## monoclinic intermetallic V₃CoIr₂ in C2/m
RPA@r²SCAN results
remark: doubtful: the cell and its end members may not have kept one structure
formation energy referenced to the P4/mmm phases of VIr and VCo: -26.21 meV per atom